- HfZrCoNi [Amm2, no. 38], +1% biaxial strain in the (001) plane: GGA-PBEsol wavenumber of the lowest-lying optical phonon at the Brillouin zone centre (negative if imaginary) 112.8 cm-1
- TaSi2 [Cmcm]: HSE wavenumber of the lowest-lying optical phonon at the Brillouin zone centre (negative if imaginary) 70.52 cm-1
- Fe₇Al₂ [P-3m1, no. 164], +2.4% biaxial strain in the (0001) plane: MACE-MPA-0 (machine-learned potential) wavenumber of the lowest-lying optical phonon at the Brillouin zone centre (negative if imaginary) 114.4 cm-1
- ZnIn₂ZrN₄ [I-4, no. 82]: PBEsol0 wavenumber of the lowest-lying optical phonon at the Brillouin zone centre (negative if imaginary) 137.9 cm-1
- Li₂MgGa [Fm-3m, no. 225]: DFT-LDA wavenumber of the lowest-lying optical phonon at the Brillouin zone centre (negative if imaginary) 158.6 cm-1
- HfWSe4 [C2/m]: rVV10 wavenumber of the lowest-lying optical phonon at the Brillouin zone centre (negative if imaginary) 57.65 cm-1
- chalcopyrite BeSiAs2 [I-42d]: GGA-PBEsol wavenumber of the lowest-lying optical phonon at the Brillouin zone centre (negative if imaginary) 114.8 cm-1, κl,avg (300 K) 112.1 W/(m K), phonon thermal conductivity perpendicular to the c-axis at room temperature 110.3 W/(m K), κL along the c axis at room temperature 115.8 W/(m K), orientation-averaged phonon thermal conductivity at room temperature for isotopically pure material 113.1 W/(m K)
- rock-salt ScS [Fm-3m], -2.25% uniaxial strain along [001]: r²SCAN wavenumber of the lowest-lying optical phonon at the Brillouin zone centre (negative if imaginary) 308.6 cm-1
- Cu₂HgGeTeSSe₂ [P1, no. 1]: r²SCAN wavenumber of the lowest-lying optical phonon at the Brillouin zone centre (negative if imaginary) 31.37 cm-1
- PdGaIn₄ [P4/mmm, no. 123]: GGA-PBEsol wavenumber of the lowest-lying optical phonon at the Brillouin zone centre (negative if imaginary) 64.56 cm-1, phonon-limited basal-plane resistivity at room temperature 10.79 μΩ-cm, c-axis ρe-ph at room temperature 11.36 μΩ-cm, electron-phonon coupling strength λ 0.414, electron mean free path at room temperature 11.98 nm
- tetragonal HfO₂, +1.8% shear strain between [001] and [110]: PET-MAD-S 1.6 (machine-learned potential) wavenumber of the lowest-lying optical phonon at the Brillouin zone centre (negative if imaginary) 56.27 cm-1
- NiCuSn₄ [P4/mmm, no. 123]: GGA-PBEsol wavenumber of the lowest-lying optical phonon at the Brillouin zone centre (negative if imaginary) 61.33 cm-1